DFT results

r²SCAN + SOC gives Fe9Ti2La (R-3m) an orbital moments (spins along a, Ti) of -0.021 μB.
r²SCAN + SOC predicts that Ru3CrV2 (Cmmm) has an orbital moments (spins along a, V) of -0.005 μB and an orbital moments (spins along c, V) of -0.003 μB.
r²SCAN + SOC predicts that Cu2Ni9Cr (P4/mmm) has an orbital moments (spins along c, Cu) of 0.005 μB and an orbital moments (spins along a, Cu) of 0.003 μB.
r²SCAN + SOC gives AlPtFeTi (F-43m) an orbital moments (spins along c, Pt) of 0.023 μB and an orbital moments (spins along a, Pt) of 0.007 μB.
r²SCAN + SOC gives IrFe2Ge (F-43m) an orbital moments (spins along a, Ir) of 0.022 μB.
r²SCAN + SOC gives CoK2CsO2 (I4/mmm) an orbital moments (spins along [110], Co) of 0.064 μB.
r²SCAN + SOC gives Ti2V2Ga (C2/m) an orbital moments (spins along b, Ti) of -0.011 μB and an orbital moments (spins along b, V) of -0.015 μB.
r²SCAN + SOC predicts that CrTa2YC4 (Cmcm) has an orbital moments (spins along a, Y) of -0.001 μB, an orbital moments (spins along a, Cr) of -0.005 μB, an orbital moments (spins along b, Y) of -0.002 μB and an orbital moments (spins along b, Cr) of 0.000 μB.